Simulation summary

| Formula | Space group | Case | Theory | Remark | Result |
|---|---|---|---|---|---|
| AgPS | Pnma | - | r2SCAN | - | B/G ratio 3.17; compressional wave velocity 4.35 km s⁻¹; transverse wave speed cT 2.05 km s⁻¹; average speed of sound 2.31 km s⁻¹; Debye temperature (ΘD) 250 K; amorphous limit of the lattice thermal conductivity 0.62 W/m·K |
| Ag2PuI6 | R3, no. 146 | - | r²SCAN+rVV10 | - | 4d-projected electron count per Ag site in the occupied bands 9.9; centroid of the occupied Ag 4d PDOS (E_VBM = 0) -3.09 eV; 6d-projected electron count per Pu site in the occupied bands 2.4; 5f-projected electron count per Pu site in the occupied bands 5.1; centroid of the occupied Pu 5f PDOS (E_VBM = 0) -1.64 eV; 5p-projected electron count per I site in the occupied bands 5.2 |
| α-Bi2Ti4O11(201)/PuBr3-type DyCl3(001) heterojunction | - | - | r²SCAN+rVV10 with HSE06 band edges | 4f levels left out | valence band offset (film relative to the substrate) 0.27 eV; conduction band offset (film relative to the substrate) -0.95 eV |
| CuGaAl | P4/nmm | - | r2SCAN | - | ωp 7.88 eV; Fermi-surface rms average of vF 11.6 ×10⁵ m/s; electrical resistivity times electron MFP 9.68 ×10⁻¹⁶ Ω m²; lowest plasma frequency ωp 7.29 eV; largest principal plasma frequency 8.16 eV; best-axis ρλ 9.04 ×10⁻¹⁶ Ω m² |
| AuSiF6 | P-1, no. 2 | - | r2SCAN | - | modulus of rigidity (G) 13.4 GPa; tensile modulus 35.1 GPa; Poisson's ratio (μ) 0.30; density ρ 5.58 g/cm^3; bulk modulus −V(∂P/∂V) 25.8 GPa; universal elastic anisotropy index 11 |
| Nb2FeB2 | P4/mbm | (211) surface | r2SCAN | - | γ_surf 3.20 J/m^2 |
| CaMg5P4 | P-3m1, no. 164 | - | PET-MAD-S 1.6 (machine-learned potential) | - | lowest optical phonon frequency at Γ (imaginary shown as negative) 89.92 cm-1; isotropic average of the lattice thermal conductivity tensor at room temperature 3.559 W/m·K; κ_lat ⊥ c at room temperature 3.738 W/m·K; lattice thermal conductivity κL along c at room temperature 3.202 W/m·K; average lattice thermal conductivity of the isotopically pure crystal at room temperature 3.615 W/m·K |
| Cs2PbZn2S4 | C2/m, no. 12 | - | LDA | - | calculated Eg^dir 1.704 eV |
| Zr3Co2Cu | P4/mmm, no. 123 | - | PBEsol | - | ΔHf -0.26 eV per atom |
| Pb2SO | Pmma | - | MACE-MPA-0 (machine-learned potential) | - | ΔHf -0.67 eV per atom |
| Mg3Cd2ZnTe6 | P-4m2, no. 115 | +0.5% uniaxial strain along [001] | HSE12s | - | calculated energy gap 2.39 eV |
| Cs2TiMo3O12 | C2, no. 5 | - | r2SCAN | - | bulk modulus B 16 GPa |
| Hf2MoCu | P4/mmm | - | r2SCAN | metallic, and in good metals electrons carry most of the heat | electronic thermal conductivity from the Wiedemann–Franz law at room temperature 28 W/m·K; B/G ratio 2.68; compressional wave velocity 4.17 km s⁻¹; transverse wave speed cT 2.08 km s⁻¹; average speed of sound 2.34 km s⁻¹; Debye temperature (ΘD) 268 K; amorphous limit of the lattice thermal conductivity 0.69 W/m·K |
| HfZrCoCu | Amm2, no. 38 | - | r²SCAN + spin-orbit coupling | - | Co orbital moment for magnetization along the c axis 0.058 Bohr magnetons |
| ScHf5P6 | C2/m, no. 12 | - | r2SCAN | - | elastic constant C11 250 GPa; elastic constant C12 73.2 GPa; elastic constant C13 105 GPa; elastic constant C22 252 GPa; elastic constant C23 105 GPa; elastic constant C33 219 GPa |
| Cd2Si2As3P | C2, no. 5 | - | r²SCAN + spin-orbit coupling | - | SOC-induced valence-band spin splitting 8 meV; k-linear spin-splitting coefficient of the valence band 0.30 eV Å; conduction-band spin splitting 0.00 meV; CB spin-splitting coefficient α 0.08 eV Å |
| Cr2Rh3Cu | P4/mmm, no. 123 | - | r2SCAN | - | bulk modulus B 196 GPa |
| RbBi2(SeO3)F5 | P21/c, no. 14 | - | r²SCAN shifted to the HSE06 gap | - | photon energy hν at the 1 per micron onset of direct absorption 4.90 eV; calculated onset energy in excess of the band gap Eg 0.10 eV; photon energy hν at the 10 per micron onset of direct absorption 5.36 eV; linear absorption coefficient (direct transitions, 589 nm) 0.00 per μm; η_max of an ideal 0.5 μm thick solar cell (direct transitions only) 0.0 % |
| YNi5Ge2 | Immm, no. 71 | - | r2SCAN | - | 4p-projected electron count per Ge site in the occupied bands 3.2; Ge 4p-band center vs. EF (occupied states) -4.15 eV |
| Na2LiGaI4 | I4/mmm, no. 139 | - | PBEsol | - | stiffness matrix element C33 43.64 GPa; stiffness matrix element C44 7.04 GPa; highest Gamma-point phonon wavenumber of the calculated cell 199.8 cm-1; Voigt-Reuss-Hill Poisson ratio ν_VRH 0.275; longitudinal wave velocity of the polycrystalline aggregate 2.800 km s⁻¹; transverse sound velocity vt of the polycrystalline aggregate 1.560 km s⁻¹ |
| BaAg2SiSe2S2 | C2, no. 5 | - | HSE06 + spin-orbit coupling | - | σ/τ (undoped, best-conducting axis, 900 K) 0.00020 ×10¹⁸ per Ω m s; undoped σ/τ along the second-best conducting axis at 900 K 0.00015 ×10¹⁸ per Ω m s; undoped electrical conductivity over relaxation time along the third principal axis at 900 K 0.00010 ×10¹⁸ per Ω m s |
| (1-10)-oriented Cu2ZnSnSe3S surface | P1, no. 1 | CuSnSeS termination above CuSe | r2SCAN | - | electron work function 5.29 eV |
| 1T-NbTe2 | P-3m1, no. 164 | - | r²SCAN+rVV10 | - | ΔHf -0.51 eV per atom |
| Fe2Ni | Immm, no. 71 | - | MACE-MPA-0 (machine-learned potential) | - | V/N 11.5 Å3/atom |
| CsPtO6I | P312, no. 149 | - | PBEsol | - | lowest optical phonon frequency at Γ (imaginary shown as negative) 50.48 cm-1; ε∞ (isotropic average) 4.168; directionally averaged long-wavelength refractive index 2.042; double refraction (ne − no) -0.553 |
| MgSn4Se5 | I4/m | - | r2SCAN | - | ΔHf -0.59 eV per atom |
| Fe2CoAl | F-43m, no. 216 | - | r2SCAN | - | Bader partial charge averaged over Fe sites -0.33 e; Bader partial charge averaged over Co sites -1.09 e; Bader partial charge averaged over Al sites 1.74 e |
| Ti5Ga2N3 | R-3m, no. 166 | at 2 GPa | PBEsol | - | V/N 11.9 Å3/atom |
| Cu2HgSiTe2S2 | C2, no. 5 | N atom occupying a Te lattice site, in the growth that favours it most | r²SCAN with HSE06 band edges | - | energy of defect formation with the Fermi level at the gap centre 3.22 eV |
| ZrNbAlC | P63mc | - | r2SCAN | - | modulus of rigidity (G) 111 GPa; tensile modulus 270 GPa; Poisson's ratio (μ) 0.22; density ρ 5.86 g/cm^3; bulk modulus −V(∂P/∂V) 158 GPa; universal elastic anisotropy index 0.08 |
| (30-1)-oriented CdZnTe2 surface | Cm, no. 8 | ZnTe (out of CdZnTe2) termination above CdZnTe2, from the bulk band edges | HSE06 | - | CBM depth below vacuum 3.87 eV |
| NaCl-type ThGe(100) on a cubic K2SnCl6(100) substrate | - | - | r²SCAN+rVV10 | this method failed a lab check: work of separation | interfacial work of separation 0.27 J/m^2 |